NbMo (#65); DFT-PBEsol; conventional cell volume (Z = 2) 64.98 Å³; volume per atom 16.25 Å³
SrHfSbBi (#160); PET-MAD-S 1.6 (machine-learned potential); conventional cell volume (hexagonal axes) 372.1 Å³; number of formula units Z 3; volume per atom 31.01 Å³
Sr2EuAl (#99); DFT-HSE06; conventional cell volume 167.8 Å³; number of atoms in the cell 4
SrGeSb2O8 (#12); DFT-HSE06; conventional cell volume 349.4 Å³; number of formula units Z 2; volume per atom 14.56 Å³